First-principles data

YPdGa (space group Pnma, #62) by DFT-r2SCAN => logarithmic mean energy of the phonons that couple in r2SCAN 10.6 meV, London penetration depth without defects in r2SCAN 64 nm, coherence length without defects in r2SCAN 452 nm, product of λ and the phonons' mean square energy in r2SCAN 88 meV²